Simulation summary

| Formula | Symmetry | Theory | Remark | Total magnetic moment per formula unit [μB] |
|---|---|---|---|---|
| NaZnP | Pnma | r2SCAN | - | 0.00 |
| Cs2SrMnBr6 | Fm-3m | LDA+U+SOC | another spin order may be lower | 5.0 |
| Ni9IrPt2 | C2/m | r2SCAN | - | 8.89 |
| Na2CeI6 | R-3 | r2SCAN+rVV10 | - | 0.00 |
| orthorhombic NaO2 | Pnnm | r2SCAN | - | 0.00 |
| monoclinic HgMoO4 | C2/c | r2SCAN+D4 | - | 0.00 |
| tetragonal TmScPt | I4/mmm | r2SCAN | 4f moments left out; the magnetic order is undecided | 0.52 |
| cubic BeHfF6 | Fm-3m | r2SCAN | - | 0.00 |
| cubic BaSrCaFeO6 | F-43m | PBEsol | - | 4.0 |
| orthorhombic SrSn4 | Cmcm | PBE | - | 0.00 |
| hexagonal VCo3 | P6_3/mmc | revPBE | - | 0.00 |
| monoclinic CrPd3Au | C2/c | r2SCAN+rVV10 | not the ground state | 3.86 |